{"compound": "BaSiAs2", "space_group": "I-42d", "system": "temperature: 600, bands: hse06, carriers: holes, doping: 19", "method": "AMSET without the carriers' screening of phonons (r2SCAN's bands fitted to HSE06's, with spin-orbit coupling)", "Seebeck coefficient calculated with AMSET at 600 K and a hole concentration of 10¹⁹ cm⁻³ [μV/K]": 273, "p-type PF_max (AMSET, 600 K) [μW/(cm K²)]": 5.9, "AMSET best-axis power factor S²σ at optimal hole doping at 600 K [μW/(cm K²)]": 8.7, "best-to-worst-axis S²σ ratio at 600 K from AMSET, at the hole concentration that maximises the best-axis S²σ": 1.9, "maximum p-type thermoelectric figure of merit at 600 K (assumed κ_L)": 0.28}